According to r2SCAN meta-GGA, In3Al4P4Bi3 in R3m, no. 160 has a cell volume V (hexagonal axes) of 1153 Å³ and a number of formula units Z of 3.

At the AM05+U level, RbKZnS in F-43m shows a cell volume V of 485.2 Å³ and a number of atoms in the cell of 16.

At the DFT-LDA level, Ba6In2ON in Fm-3m shows a cell volume V of 1263 Å³ and a number of formula units Z of 4.

At the GFN1-xTB (tight binding) level, Al2Ga3In2P7 in R3m, no. 160 shows a cell volume V (hexagonal axes) of 965.5 Å³ and a number of atoms in the cell of 42.